DFT results

[GFN1-xTB (tight binding)] ordered Ge0.5Si0.5C (R3m), +2.4% biaxial strain parallel to (0001): electron effective mass = 0.36 m₀
[r²SCAN] Ga27As26P (F-43m): ΔHf = -0.46 eV/atom